Crystal, Space group, Functional, Remark, Result
PbHgSSe, R3m, LDA, -, "cell volume V (hexagonal axes, Z = 3) 365.5 Å³"
lawsonite (CaAl2Si2O7(OH)2·H2O), Cmcm, SCAN, -, unit-cell volume 669.6 Å³; number of formula units Z 4
Ag3PS4, I-42m, PET-MAD-S 1.6+D3(BJ) (machine-learned potential), -, unit cell volume 341.2 Å³; number of formula units Z 2
ruthenium platinum nickel silicide RuPt2Ni2Si4, P3m1, MACE-MPA-0 (machine-learned potential), -, volume of the unit cell (Z = 1) 134.0 Å³
Cs2KRbPt2C4, Cm, PET-OMat-S (machine-learned potential), -, volume of the unit cell 562.8 Å³; number of formula units Z 2
Zn4SSe3, P3m1, PBEsol, -, unit cell volume 172.9 Å³; number of formula units Z 1; volume per atom 21.62 Å³
potassium fluoride KF2, R-3m, PET-OMat-S (machine-learned potential), -, "cell volume V (hexagonal axes, Z = 6) 394.7 Å³"
In4SeS3, Cm, PET-MAD-S 1.6+D3(BJ) (machine-learned potential), -, unit-cell volume 434.6 Å³; number of formula units Z 2; volume per atom 27.16 Å³
cesium fluoride CsF3, R-3m, r2SCANh, -, "volume of the unit cell (hexagonal axes, 12 atoms) 231.0 Å³; volume per atom 19.25 Å³"
ThTa2O7, Imma, r2SCAN, -, volume of the conventional unit cell (Z = 4) 551.2 Å³; volume per atom 13.78 Å³
Al2BP3, Imm2, HSE06, -, cell volume (Z = 2) 206.9 Å³
wolframite-type InNbO4, -, MACE-MPA-0 (machine-learned potential), -, unit-cell volume (Z = 2) 151.7 Å³
niobium molybdenum sulfide NbMoS4, P-6m2, PBE+D3(BJ), -, unit-cell volume 107.5 Å³; number of formula units Z 1
MnSbS2Cl, Pnma, PBEsol, not the ground state, volume of the unit cell 421.2 Å³; number of atoms in the cell 20
orthorhombic DyAlO3, -, r2SCAN0, -, conventional cell volume (20 atoms) 199.2 Å³
Tl3ZnBr5, I4/mcm, r2SCAN+rVV10, -, unit cell volume 1105 Å³; number of atoms in the cell 36; volume per atom 30.70 Å³
potassium tin molybdenum fluoride KSnMoF6, P3, r2SCAN+U, -, cell volume 139.9 Å³; number of atoms in the cell 9
AlB2-type HfB2, P6/mmm, TPSS, -, cell volume (3 atoms) 29.47 Å³
bismuth aluminum oxide BiAl3O6, R3, PBEsol, -, "volume of the unit cell (hexagonal axes, 30 atoms) 302.1 Å³; volume per atom 10.07 Å³"
CaCu5-type LaCu5, P6/mmm, AM05, -, unit cell volume (Z = 1) 91.27 Å³; volume per atom 15.21 Å³
TiCu, R-3m, PET-OMat-S (machine-learned potential), -, "cell volume V (hexagonal axes, 6 atoms) 86.27 Å³"
chalcopyrite ZnGeP2, I-42d, PET-OMat-S+D3(BJ) (machine-learned potential), -, unit-cell volume (16 atoms) 315.6 Å³; volume per atom 19.73 Å³
cesium aluminum hydride Cs2AlH3, P-3m1, HSEsol, -, unit cell volume 311.0 Å³; number of formula units Z 2; volume per atom 25.92 Å³
titanium gold boride TiAuB, Cmcm, LDA, -, unit cell volume (12 atoms) 145.6 Å³
BaZrAs2O8, C2/m, r2SCAN, -, cell volume V 385.3 Å³; number of formula units Z 2
zirconium titanium oxide ZrTi5O6, P-62m, AM05, -, unit cell volume 125.4 Å³; number of atoms in the cell 12
cadmium hafnium nitride CdHfN2, R-3m, PBEsol, -, unit cell volume (hexagonal axes) 149.6 Å³; number of formula units Z 3
silver bismuth telluride AgBi2Te4, R-3m, r2SCAN, -, "cell volume (hexagonal axes, 42 atoms) 1476 Å³"
calcium hafnium titanium oxide Ca3HfTiO7, I4mm, PBEsol, -, unit cell volume (24 atoms) 309.5 Å³
rubidium nickel chromium selenide Rb2NiCrSe4, Fddd, r2SCAN+rVV10, -, volume of the conventional unit cell 1823 Å³; number of atoms in the cell 64; volume per atom 28.48 Å³
Hf2NbAg, P4/mmm, PET-MAD-S 1.6 (machine-learned potential), -, cell volume (Z = 1) 79.24 Å³
intermetallic CoNi2Cu3, Pmmm, MACE-MPA-0 (machine-learned potential), -, volume of the conventional unit cell (Z = 1) 68.55 Å³; volume per atom 11.42 Å³